[DFT-r2SCAN] Na2SnGeS3 (space group Cm): shear modulus = 17 GPa, Young's modulus = 42 GPa
[r2SCAN+rVV10] LaInBiSb (space group C2/m): shear modulus = 32 GPa, Young's modulus = 81 GPa
[DFT-r2SCAN] HfPd3Au2 (space group Cmmm): shear modulus = 65.5 GPa, Young's modulus = 175 GPa, Poisson ratio = 0.33, density = 15 g/cm³, hydrostatic bulk modulus = 175 GPa, universal anisotropy index = 0.38
[DFT-r2SCAN] VW (space group Pm-3m): shear modulus = 60 GPa, Young's modulus = 168 GPa
[r2SCAN+rVV10] Tl2Pb(SeO4)2 (space group R-3m): shear modulus = 14.1 GPa, Young's modulus = 38.5 GPa, Poisson ratio = 0.36, density = 7.21 g/cm³, hydrostatic bulk modulus = 47.1 GPa, universal anisotropy index = 0.39
[DFT-r2SCAN] SrAg7Al5 (space group Imm2): shear modulus = 34.1 GPa, Young's modulus = 90.6 GPa, Poisson ratio = 0.33, density = 6.91 g/cm³, hydrostatic bulk modulus = 87.6 GPa, universal anisotropy index = 0.70
[DFT-r2SCAN] Zr7N8 (space group P-1): shear modulus = 153 GPa, Young's modulus = 377 GPa
[DFT-r2SCAN] K2Cr4O13 (space group Pc): shear modulus = 8.4 GPa, Young's modulus = 21.5 GPa, Poisson ratio = 0.28, density = 2.72 g/cm³, hydrostatic bulk modulus = 16.0 GPa, universal anisotropy index = 1.2; vs experimental value: density 2.66 g/cm³ (X-ray density, X-ray diffraction)